formula, space group, case, method, maximum host-atom displacement [angstrom]
triclinic Ca₂AgTeO₆, P1, "Agᵢ⁰, 30-atom cell", DFT (PBEsol), 1.559